r²SCAN predicts that GdCo4B [P6/mmm, No. 191] has an electrons per atom (filled shells, B 2p) of 2.7 and a band centre from the Fermi level (filled shells, B 2p) of -4.15 eV.

r2SCAN+rVV10 gives C16H13N3 [P-1, No. 2] an electrons per atom (filled shells, C 2p) of 2.8, a band centre from the valence band top (filled shells, C 2p) of -5.06 eV, an electrons per atom (filled shells, H 1s) of 0.7, a band centre from the valence band top (filled shells, H 1s) of -5.48 eV, an electrons per atom (filled shells, N 2p) of 3.5 and a band centre from the valence band top (filled shells, N 2p) of -4.32 eV.

r²SCAN predicts that AgPdSbO4 [Imma, No. 74] has an electrons per atom (filled shells, Ag 4d) of 9.9, a band centre from the valence band top (filled shells, Ag 4d) of -2.24 eV, an electrons per atom (filled shells, Pd 4d) of 8.6, a band centre from the valence band top (filled shells, Pd 4d) of -2.32 eV, an electrons per atom (filled shells, Sb 5s) of 0.8 and a band centre from the valence band top (filled shells, Sb 5s) of -9.81 eV.

r²SCAN predicts that LaCo4Cu [P-6m2] has an electrons per atom (filled shells, La 5d) of 2.6, a band centre from the Fermi level (filled shells, La 5d) of -2.86 eV, an electrons per atom (filled shells, La 4f) of 0.2, a band centre from the Fermi level (filled shells, La 4f) of -1.94 eV, an electrons per atom (filled shells, Co 3d) of 7.8 and a band centre from the Fermi level (filled shells, Co 3d) of -2.36 eV.

r2SCAN+U+rVV10 gives C4H8CoO7 [P-1] an electrons per atom (filled shells, Co 3d) of 7.2, a band centre from the valence band top (filled shells, Co 3d) of -2.11 eV, an electrons per atom (filled shells, H 1s) of 0.4, a band centre from the valence band top (filled shells, H 1s) of -6.93 eV, an electrons per atom (filled shells, C 2p) of 2.4 and a band centre from the valence band top (filled shells, C 2p) of -5.48 eV.

r²SCAN predicts that KLi6ZrO6 [R-3m, No. 166] has an electrons per atom (filled shells, K 3p) of 6.0, a band centre from the Fermi level (filled shells, K 3p) of -12.52 eV, an electrons per atom (filled shells, Zr 4d) of 1.8, a band centre from the Fermi level (filled shells, Zr 4d) of -2.47 eV, an electrons per atom (filled shells, O 2p) of 5.2 and a band centre from the Fermi level (filled shells, O 2p) of -1.42 eV.

r²SCAN predicts that K2Sn(OH)6 [R-3, No. 148] has an electrons per atom (filled shells, O 2p) of 5.1, a band centre from the valence band top (filled shells, O 2p) of -1.84 eV, an electrons per atom (filled shells, H 1s) of 0.3 and a band centre from the valence band top (filled shells, H 1s) of -4.73 eV.

r²SCAN predicts that MnCu6Zn [C2/m, No. 12] has an electrons per atom (filled shells, Mn 3d) of 5.6, a band centre from the Fermi level (filled shells, Mn 3d) of -3.25 eV, an electrons per atom (filled shells, Cu 3d) of 9.8, a band centre from the Fermi level (filled shells, Cu 3d) of -3.24 eV, an electrons per atom (filled shells, Zn 3d) of 10 and a band centre from the Fermi level (filled shells, Zn 3d) of -7.70 eV.